stannite-type Cu2CdSiTe4; revPBE0; calculated smallest direct gap: 1.973 eV
Ni3ZnO7 in R-3, +2% biaxial strain in the (0001) plane; DFT-HSE06; calculated smallest direct gap: 2.517 eV; total energy per atom referenced to zero strain: 9.348 meV atom⁻¹; direction-averaged in-plane stress σ_ip (positive for tension): 7.422 GPa